| crystal | symmetry | theory | result |
|---|---|---|---|
| BaCaGa | P4/nmm | vdW-DF3-opt2 | unit cell volume (6 atoms) 205.0 Å³; volume per atom 34.16 Å³ |
| KNbSe$_{2}$ | P6$_{3}$/mmc | r²SCAN+rVV10 | unit cell volume (Z = 2) 180.7 Å³; volume per atom 22.59 Å³ |
| SbF5 | C2/m | r²SCAN+D4 | unit cell volume (Z = 4) 337.0 Å³; volume per atom 14.04 Å³ |
| Sr2Pt6GaGe | C2/m | r²SCAN | unit cell volume 419.0 Å³; number of formula units Z 2 |